## NiPd2S2 (Ibam)
DFT (r2SCAN) results
unit cell volume: 290.2 Å³
number of atoms in the cell: 20

## Hf2Ni2GaBi (I-42d)
DFT (r2SCAN) results
unit cell volume (Z = 4): 438.5 Å³

## Pb3Hf2SnO9 (P4mm)
DFT (PBEsol) results
unit cell volume: 208.8 Å³
number of atoms in the cell: 15

## Fe4Pt3Au (I4/mmm)
DFT (r2SCAN) results
unit cell volume: 226.6 Å³
number of formula units Z: 2
volume per atom: 14.16 Å³

## Sr2Ag4ZnSn3 (P-4m2)
DFT (r2SCAN) results
unit cell volume: 245.2 Å³
number of formula units Z: 1

## ZnPb3 (P63/mmc)
DFT (r2SCAN) results
unit cell volume (Z = 2): 222.1 Å³

## Ti3GaC (P4/mbm)
DFT (PBEsol) results
unit cell volume (10 atoms): 139.4 Å³
volume per atom: 13.94 Å³

## Zr3HfSe8 (Pmm2)
PET-OMat-S+D3(BJ) (machine-learned potential) results
unit cell volume: 308.5 Å³
number of formula units Z: 1

## Bi4Sb3Se (Pm)
DFT (PBEsol) results
unit cell volume (8 atoms): 243.8 Å³
volume per atom: 30.47 Å³

## hcp lutetium
PET-OMat-S (machine-learned potential) results
unit cell volume (2 atoms): 59.02 Å³
volume per atom: 29.51 Å³

## R-niobium pentoxide
DFT (r2SCAN) results
unit cell volume: 196.4 Å³
number of atoms in the cell: 14
volume per atom: 14.03 Å³

## moganite (silica)
non-SCC DFTB (tight binding) results
unit cell volume (36 atoms): 451.8 Å³
volume per atom: 12.55 Å³

## rock-salt LaS (Fm-3m)
PW91 results
unit cell volume (8 atoms): 206.0 Å³

## In2Ga3Sc3N8 (Pm)
DFT (PBEsol) results
unit cell volume: 213.9 Å³
number of formula units Z: 1

## Fe5Ni4 (I4/mmm)
DFT (r2SCAN) results
unit cell volume (18 atoms): 203.8 Å³

## CaGa2Al2 (P4/nmm)
BEEF-vdW results
unit cell volume (10 atoms): 207.8 Å³